First-principles data

Calculations on rhombohedral LaOF (#166) with r²SCAN, quasi-harmonic to first order yield a thermal expansion coefficient along the c axis at 300 K calculated with r2SCAN of 15.0 10⁻⁶/K.